crystal	symmetry	system	functional	migration barrier Em for 3D percolation [eV]
BaNiO2	Cmcm	Ba migration by the vacancy mechanism, charge: 2, path: the easiest that leads in all three directions	r2SCAN+U on a learned potential's paths	1.98